DFT results

r2SCAN+rVV10 run on film of hexagonal LiNbO2(0001) on tetragonal MgF2(110), lattice match 2 finished: work of separation per unit area = 0.483 J m-2, shortest interatomic distance across the interface = 1.82 Å, interface dipole = -1.15 eV
r2SCAN+rVV10 run on film of cubic LaPb3(100) on cubic YZn(100) finished: work of separation per unit area = 2.46 J m-2, shortest interatomic distance across the interface = 3.25 Å, work function difference (LaPb3 minus YZn) = 0.96 eV